Calculated properties

compound, symmetry, method, result
Ga3AlBAs5, R3m, PET-MAD-S 1.6 (machine-learned potential), "unit-cell volume (hexagonal axes, Z = 3) 628.3 Å³; volume per atom 20.94 Å³"
GePN₃, "Cc, monoclinic", DFT (r2SCAN), unit-cell volume (Z = 4) 239.8 Å³
Mo2Re2H3, P-3m1, DFT (r2SCAN), unit-cell volume (Z = 1) 65.73 Å³; volume per atom 9.390 Å³
BaSr₃H₄N₄, "Imm2, orthorhombic", rev-vdW-DF2, unit-cell volume 386.2 Å³; number of formula units Z 2
Zr₂Nb₄Mn₁₂Ga₉C₉, "C2/m, monoclinic", DFT (r2SCAN), unit-cell volume (72 atoms) 884.9 Å³; volume per atom 12.29 Å³
SrPdCuGe2, I-4m2, DFT (PBEsol), unit-cell volume 187.6 Å³; number of atoms in the cell 10
sulfohalite (Na₆S₂O₈FCl), -, PBE+D4, unit-cell volume (72 atoms) 1030 Å³
sodium bismuth titanate, "C2/m, monoclinic", MACE-MPA-0 (machine-learned potential), unit-cell volume (Z = 2) 318.8 Å³
Cs₅Sr₂Bi₃, "I4/mmm, tetragonal", PET-OMat-S (machine-learned potential), unit-cell volume 1061 Å³; number of formula units Z 2; volume per atom 53.07 Å³
Ti₆MoCo₅, "Cmmm, orthorhombic", r2SCAN+rVV10, unit-cell volume (Z = 2) 316.3 Å³
Sc2PtAuGe2, P3m1, DFT (r2SCAN), unit-cell volume (6 atoms) 108.5 Å³; volume per atom 18.08 Å³
LiB3O5, Amm2, r2SCANh, unit-cell volume (18 atoms) 180.7 Å³; volume per atom 10.04 Å³